{"formula": "tungsten monoboride (WB)", "sg": "Pnma", "case": "H_i", "xc": "r²SCAN", "total magnetic moment of the cell with one extra H atom relative to the pristine cell [μ_B]": 0.00}